First-principles data

With rigid-ion Morse (force field), we obtain for MgZrO₃ (magnesium zirconium trioxide) [R3c] a cell volume (hexagonal axes, 30 atoms) of 352.1 Å³. With r²SCAN, we obtain for intermetallic SrCaPtAu [C2] a unit cell volume (8 atoms) of 206.9 Å³. Calculations on tantalum vanadium oxide (TaVO₅) [P2₁/m] with PET-OMAD-S (machine-learned potential) yield a conventional cell volume (Z = 2) of 179.4 Å³. Calculations on Al₂As₃In₄P₂Sb [P1] with PBE yield a unit cell volume (Z = 1) of 327.2 Å³. With PET-OMAD-S (machine-learned potential), we obtain for vanadium tantalum niobium carbide (VTaNb₂C₄) [I-4m2] a conventional cell volume of 168.2 Å³ and a number of atoms in the cell of 16. Calculations on Bi₂Cd₃F₁₀O [P1] with r²SCAN+rVV10 yield a volume of the conventional unit cell of 218.1 Å³ and a number of formula units Z of 1. Calculations on intermetallic YMgPt₂Zn₂ [P-3m1] with r²SCAN yield a volume of the unit cell of 107.4 Å³ and a number of atoms in the cell of 6. With r²SCAN, we obtain for Ti2Te3 [R-3] a unit-cell volume (hexagonal axes) of 760.3 Å³, a number of formula units Z of 6 and a volume per atom of 25.34 Å³.